Mg2Os2O7 (space group I4122) / r2SCAN / magnetic moment 0.00 μB per formula unit
Rb2Sn5As6 (space group I-43m) / r2SCAN+rVV10 / net magnetic moment 0.00 μB/formula unit
Os4AlSi3 (space group R3) / r2SCAN / total spin moment per formula unit 0.00 μB
tetragonal CoCu2Se4Sn (space group No. 121) / PBE (remark: other calculations of this phase find no net moment) / magnetic moment per formula unit 2.52 μB
tetragonal GaLiMg6O8 (space group No. 123) / r2SCAN / magnetic moment 0.00 μB/formula unit
monoclinic As2Mn3 (space group No. 12) / r2SCAN (remark: other calculations of this phase find no net moment) / total spin moment 11.61 μB per formula unit
monoclinic Al4C9Hf12 (space group No. 12) / r2SCAN / magnetic moment 0.00 μB per formula unit
tetragonal FeNi2Rh5 (space group No. 139) / PBEsol / magnetic moment 3.16 μB/formula unit
tetragonal Ag3La20RbS32 (space group No. 82) / r2SCANh / magnetic moment 0.00 μB/formula unit
Hf3OS5 (space group Cm) / r2SCAN+rVV10 / total spin moment 0.00 μB/formula unit
Y2Sc2SnSiO (space group P4/nmm) / r2SCAN / total spin moment 0.00 μB per formula unit
Fe2MnGa (space group Fm-3m) / AM05 (remark: in its own antiferromagnetic order) / net magnetic moment 0.00 μB/formula unit